DFT results

tilasite (AsCaFMgO₄), manganese dopant on a magnesium site
functional: r2SCAN with HSE06 band edges
zero-phonon line for electron capture in charge state +1: 3.25 eV
Franck-Condon shift d_FC for capture of an electron by a center of charge +1: 1.43 eV
avg. phonon energy (e⁻ capture at q = +1): 71 meV
lower limit on the Huang–Rhys factor for electron capture by a center of charge +1: 20.1
classical energy barrier to non-radiative electron capture by the defect in charge state +1: 0.58 eV
free-to-bound emission peak (radiative electron capture, initial q = +1): 1.83 eV

niobium palladium selenide (Nb₂Pd₃Se₈) [Pbam], molybdenum dopant on a niobium site
functional: r2SCAN with HSE06 band edges
remark: further charges may be stable
zero-phonon line for hole capture in charge state 0: 0.76 eV
structural relaxation energy after a defect of charge 0 captures a hole: 0.04 eV
luminescence peak if a centre of charge 0 captures a hole radiatively: 0.72 eV
300 K emission peak width (FWHM) for capture of a VBM hole by the 0 charge state: 0.11 eV

sulvanite Cu3VS4 [P-43m], F on S's site
functional: r2SCAN with HSE06 band edges
zero-phonon line for electron capture in charge state +1: 1.20 eV
Franck-Condon shift d_FC for capture of an electron by a center of charge +1: 0.10 eV
avg. phonon energy (e⁻ capture at q = +1): 47 meV
lower limit on the Huang–Rhys factor for electron capture by a center of charge +1: 2.0
classical energy barrier to non-radiative electron capture by the defect in charge state +1: 3.20 eV
free-to-bound emission peak (radiative electron capture, initial q = +1): 1.11 eV

CsBF4 [Pnma], O on F's site, site 4c at 0.12 0.25 0.56
functional: r2SCAN with HSE06 band edges
zero-phonon line for hole capture in charge state -1: 5.26 eV
structural relaxation energy after a defect of charge -1 captures a hole: 1.74 eV
average vibrational quantum for hole capture by a center of charge -1: 104 meV
classical hole capture barrier (q = -1): 1.78 eV
luminescence peak if a centre of charge -1 captures a hole radiatively: 3.52 eV
300 K emission peak width (FWHM) for capture of a VBM hole by the -1 charge state: 1.02 eV

cesium praseodymium sulfide (CsPrS₂) [R-3m], missing cesium atom
functional: r2SCAN+rVV10 with HSE06 band edges
remark: further charges may be stable
zero-phonon line for electron capture in charge state 0: 2.60 eV
Franck-Condon shift d_FC for capture of an electron by a center of charge 0: 0.45 eV
avg. phonon energy (e⁻ capture at q = 0): 23 meV
lower limit on the Huang–Rhys factor for electron capture by a center of charge 0: 19.2
classical energy barrier to non-radiative electron capture by the defect in charge state 0: 2.61 eV
free-to-bound emission peak (radiative electron capture, initial q = 0): 2.16 eV

Ca4Ta2O9 [P21/c], F on O's site, site 4e at 0.2 0.7 0.63
functional: r2SCAN with HSE06 band edges
remark: further charges may be stable
zero-phonon line for hole capture in charge state 0: 4.83 eV
structural relaxation energy after a defect of charge 0 captures a hole: 1.07 eV
average vibrational quantum for hole capture by a center of charge 0: 80 meV
lower-bound Huang-Rhys factor for capture of a hole by the defect with charge 0: 13.4
classical hole capture barrier (q = 0): 3.32 eV
luminescence peak if a centre of charge 0 captures a hole radiatively: 3.77 eV

Ba₂NdO₆Sb [R-3], missing oxygen atom
functional: r2SCAN with HSE06 band edges
remark: further charges may be stable
zero-phonon line for electron capture in charge state +1: 2.87 eV
Franck-Condon shift d_FC for capture of an electron by a center of charge +1: 1.26 eV
avg. phonon energy (e⁻ capture at q = +1): 52 meV
lower limit on the Huang–Rhys factor for electron capture by a center of charge +1: 24.2
classical energy barrier to non-radiative electron capture by the defect in charge state +1: 0.51 eV
free-to-bound emission peak (radiative electron capture, initial q = +1): 1.60 eV

magnesium orthotellurate (Mg₃TeO₆) [R-3], missing magnesium atom
functional: r2SCAN with HSE06 band edges
zero-phonon line for electron capture in charge state -1: 2.63 eV
Franck-Condon shift d_FC for capture of an electron by a center of charge -1: 1.44 eV
avg. phonon energy (e⁻ capture at q = -1): 58 meV
lower limit on the Huang–Rhys factor for electron capture by a center of charge -1: 24.9
classical energy barrier to non-radiative electron capture by the defect in charge state -1: 0.25 eV
free-to-bound emission peak (radiative electron capture, initial q = -1): 1.19 eV

N₂OZr₂ [P1], missing nitrogen atom, Wyckoff site 1a, x = 0.49, y = 0.8, z = 0.52
functional: r2SCAN with HSE06 band edges
remark: further charges may be stable
zero-phonon line for hole capture in charge state +2: 1.51 eV
average vibrational quantum for hole capture by a center of charge +2: 49 meV

lutetium zirconium oxide (Lu₂ZrO₅) [Cmcm], missing oxygen atom, on the 8f position with (x, y, z) = (0, 0.05, 0.62)
functional: r2SCAN with HSE06 band edges
zero-phonon line for hole capture in charge state +1: 3.09 eV
structural relaxation energy after a defect of charge +1 captures a hole: 1.21 eV
average vibrational quantum for hole capture by a center of charge +1: 47 meV
lower-bound Huang-Rhys factor for capture of a hole by the defect with charge +1: 25.6
classical hole capture barrier (q = +1): 0.74 eV
luminescence peak if a centre of charge +1 captures a hole radiatively: 1.89 eV

scheelite-type strontium chromate, arsenic dopant on a chromium site
functional: r2SCAN with HSE06 band edges
zero-phonon line for electron capture in charge state 0: 2.19 eV
Franck-Condon shift d_FC for capture of an electron by a center of charge 0: 1.03 eV
avg. phonon energy (e⁻ capture at q = 0): 50 meV
lower limit on the Huang–Rhys factor for electron capture by a center of charge 0: 20.6
classical energy barrier to non-radiative electron capture by the defect in charge state 0: 0.32 eV
free-to-bound emission peak (radiative electron capture, initial q = 0): 1.15 eV

ordered Hf₀.₅Zr₀.₅O₂ [P2₁], aluminum dopant on a hafnium site
functional: r2SCAN with HSE06 band edges
remark: further charges may be stable
zero-phonon line for electron capture in charge state 0: 4.61 eV
Franck-Condon shift d_FC for capture of an electron by a center of charge 0: 1.25 eV
avg. phonon energy (e⁻ capture at q = 0): 55 meV
lower limit on the Huang–Rhys factor for electron capture by a center of charge 0: 22.7
free-to-bound emission peak (radiative electron capture, initial q = 0): 3.36 eV

BaGa(BO3)F2 [P63/m], F vacancy
functional: r2SCAN with HSE06 band edges
zero-phonon line for hole capture in charge state -1: 4.79 eV
structural relaxation energy after a defect of charge -1 captures a hole: 1.79 eV
average vibrational quantum for hole capture by a center of charge -1: 54 meV
classical hole capture barrier (q = -1): 1.25 eV
luminescence peak if a centre of charge -1 captures a hole radiatively: 3.00 eV
300 K emission peak width (FWHM) for capture of a VBM hole by the -1 charge state: 0.83 eV

AgO₅PSn [C2/c], chromium dopant on a tin site
functional: r2SCAN with HSE06 band edges
remark: further charges may be stable
zero-phonon line for electron capture in charge state 0: 1.66 eV
Franck-Condon shift d_FC for capture of an electron by a center of charge 0: 0.73 eV
avg. phonon energy (e⁻ capture at q = 0): 91 meV
lower limit on the Huang–Rhys factor for electron capture by a center of charge 0: 8.1
classical energy barrier to non-radiative electron capture by the defect in charge state 0: 0.29 eV
free-to-bound emission peak (radiative electron capture, initial q = 0): 0.93 eV

AgAlP₂S₆ [Fdd2], missing aluminum atom
functional: r2SCAN with HSE06 band edges
remark: further charges may be stable
zero-phonon line for electron capture in charge state 0: 2.06 eV
Franck-Condon shift d_FC for capture of an electron by a center of charge 0: 0.40 eV
avg. phonon energy (e⁻ capture at q = 0): 44 meV
classical energy barrier to non-radiative electron capture by the defect in charge state 0: 1.74 eV
free-to-bound emission peak (radiative electron capture, initial q = 0): 1.66 eV
emission linewidth at 300 K for electron capture by the 0 charge state: 0.38 eV

ordered AgAlTe₀.₅Se₁.₅ [C2], missing selenium atom, 4c lattice site at (0.25, 0.27, 0.71) in reduced coordinates
functional: r2SCAN+rVV10 with HSE06 band edges
zero-phonon line for hole capture in charge state -1: 1.80 eV
structural relaxation energy after a defect of charge -1 captures a hole: 0.24 eV
average vibrational quantum for hole capture by a center of charge -1: 23 meV
lower-bound Huang-Rhys factor for capture of a hole by the defect with charge -1: 10.5
classical hole capture barrier (q = -1): 2.49 eV
luminescence peak if a centre of charge -1 captures a hole radiatively: 1.56 eV

NdBi2O4I [P4/mmm], N on O's site
functional: r2SCAN with HSE06 band edges
zero-phonon line for electron capture in charge state 0: 1.05 eV
avg. phonon energy (e⁻ capture at q = 0): 37 meV
classical energy barrier to non-radiative electron capture by the defect in charge state 0: 0.01 eV

fluoborite (BF₃Mg₃O₃), oxygen on the fluorine site
functional: r2SCAN with HSE06 band edges
zero-phonon line for electron capture in charge state 0: 4.15 eV
Franck-Condon shift d_FC for capture of an electron by a center of charge 0: 1.68 eV
avg. phonon energy (e⁻ capture at q = 0): 68 meV
lower limit on the Huang–Rhys factor for electron capture by a center of charge 0: 24.7
free-to-bound emission peak (radiative electron capture, initial q = 0): 2.47 eV

SrSnF6 [Fm-3m], interstitial H
functional: r2SCAN with HSE06 band edges
zero-phonon line for hole capture in charge state -1: 5.83 eV
structural relaxation energy after a defect of charge -1 captures a hole: 3.23 eV
luminescence peak if a centre of charge -1 captures a hole radiatively: 2.60 eV
300 K emission peak width (FWHM) for capture of a VBM hole by the -1 charge state: 1.08 eV

GeSSe [P2₁/c], antimony dopant on a germanium site
functional: r2SCAN+rVV10 with HSE06 band edges
zero-phonon line for hole capture in charge state -1: 1.46 eV
structural relaxation energy after a defect of charge -1 captures a hole: 0.35 eV
average vibrational quantum for hole capture by a center of charge -1: 23 meV
lower-bound Huang-Rhys factor for capture of a hole by the defect with charge -1: 15.3
classical hole capture barrier (q = -1): 0.88 eV
luminescence peak if a centre of charge -1 captures a hole radiatively: 1.11 eV

ordered In₀.₂₅Al₀.₇₅Sb [P-43m], antimony on the aluminum site
functional: r2SCAN+rVV10 with HSE06 band edges
zero-phonon line for hole capture in charge state 0: 0.81 eV
structural relaxation energy after a defect of charge 0 captures a hole: 0.07 eV
luminescence peak if a centre of charge 0 captures a hole radiatively: 0.74 eV
300 K emission peak width (FWHM) for capture of a VBM hole by the 0 charge state: 0.14 eV

indium tungsten oxide (In₆WO₁₂) [R-3], oxygen self-interstitial
functional: r2SCAN with HSE06 band edges
zero-phonon line for electron capture in charge state -1: 1.89 eV
Franck-Condon shift d_FC for capture of an electron by a center of charge -1: 1.32 eV
avg. phonon energy (e⁻ capture at q = -1): 58 meV
lower limit on the Huang–Rhys factor for electron capture by a center of charge -1: 22.7
classical energy barrier to non-radiative electron capture by the defect in charge state -1: 0.06 eV

ordered PbZr₀.₄Ti₀.₆O₃ [Pmm2], missing oxygen atom, Wyckoff position 2h (0.5, 0.1, 0.89)
functional: r2SCAN with HSE06 band edges
remark: further charges may be stable
zero-phonon line for hole capture in charge state 0: 2.48 eV
average vibrational quantum for hole capture by a center of charge 0: 44 meV
300 K emission peak width (FWHM) for capture of a VBM hole by the 0 charge state: 0.56 eV

orthorhombic calcium silicon nitride, silicon on the nitrogen site, 8c lattice site at (0.15, 0.72, 0.04) in reduced coordinates
functional: r2SCAN with HSE06 band edges
remark: further charges may be stable
zero-phonon line for hole capture in charge state -1: 2.42 eV
structural relaxation energy after a defect of charge -1 captures a hole: 0.72 eV
average vibrational quantum for hole capture by a center of charge -1: 66 meV
lower-bound Huang-Rhys factor for capture of a hole by the defect with charge -1: 11.0
luminescence peak if a centre of charge -1 captures a hole radiatively: 1.69 eV